Simulation summary

crystal	symmetry	theory	vibrational frequency with the highest IR intensity [cm-1]	IIR of the strongest band [km/mol]	sum of infrared (IR) band intensities [km/mol]	wavenumber of the highest-lying longitudinal polar phonon [cm-1]
monoclinic INaO6Pb2	P21/c	DFT (r2SCAN)	387	771	6454	706
hexagonal neptunium tribromide (NpBr3)	P63/m	r2SCAN+rVV10 and HSE06	105	218	433	164
La3NS3	Pnma	DFT (r2SCAN)	185	1057	6136	513
rhombohedral barium strontium oxide (BaSrO2)	R-3m	DFT (r2SCAN)	162	1779	2774	439
monoclinic magnesium cadmium sulfide (Mg5CdS6)	C2/m	DFT (r2SCAN)	222	1998	6687	391
KNbF6	P42/mcm	DFT (r2SCAN)	611	864	2306	696
cubic Ti-Ir-Zn-Al compound TiIrZnAl	F-43m	DFT (r2SCAN)	123	1324	1697	303
tetragonal indium(III) telluride (In2Te3)	I41md	r2SCAN+rVV10 and r2SCAN	142	214	559	209
BaDyFe2O5	Pmma	r2SCAN+U and HSE06	294	1541	7168	687
tetragonal AgFSeSr	P4/nmm	DFT (r2SCAN)	224	311	957	365
monoclinic AlCuSTe	Cc	DFT (r2SCAN)	413	399	1224	450
orthorhombic Co2F2O3Se	Pnma	r2SCAN+U and HSE06	694	796	3197	816
2H-lanthanum dibromide	P63/mmc	r2SCAN+rVV10 and HSE06	130	178	216	196
CaTe3O8	C2/c	DFT (r2SCAN)	586	1326	11332	762
monoclinic BRbSe3	P21/c	r2SCAN+rVV10 and r2SCAN	539	380	685	664
wurtzite-kesterite copper zinc silicon sulfide	-	DFT (r2SCAN)	495	395	2181	530
Na2CoS2	Ibam	r2SCAN and HSE06	265	390	1165	346
hexagonal O26Si4Sr3Ta6	P-62m	DFT (r2SCAN)	756	11310	57691	1199
hexagonal O9Rb2Si3Th	P63/m	DFT (r2SCAN)	966	3466	11349	1100
double perovskite CaIrO6Sr2	-	r2SCAN and HSE06	595	1674	9797	734
orthorhombic AsBaMgSbSr	Cmc21	r2SCAN+rVV10 and r2SCAN	238	282	1300	261
AgMgRhF6	P-31c	DFT (r2SCAN)	433	866	1977	571
tetragonal chromium rhenium oxide (Cr2ReO6)	P42/mnm	r2SCAN+U and HSE06	600	3973	11036	791
monoclinic GeO6Si2	C2/c	DFT (r2SCAN)	975	1763	6575	1216
tetragonal dysprosium chromate (DyCrO4)	I4122	r2SCAN+U and HSE06	763	2192	5736	948
rhombohedral copper chromium disulfide (CuCrS2)	R3m	r2SCAN and PBEsol+U	315	546	917	410
cubic magnesium rhodium selenide (MgRh2Se4)	Fd-3m	DFT (r2SCAN)	277	537	628	286
monoclinic calcium zirconium vanadium oxide (Ca2ZrVO6)	P21/c	r2SCAN+U and HSE06	249	1849	15491	787
Ba3SrTe4	Cmmm	r2SCAN+rVV10 and r2SCAN	101	289	1164	148
β-Rb2CO3	Pnma	DFT (r2SCAN)	1409	1358	3098	1498
Cr2VS4	C2/m	r2SCAN and HSE06	340	442	1589	402
CoSO4	Pnma	r2SCAN+U and HSE06	1098	952	4171	1246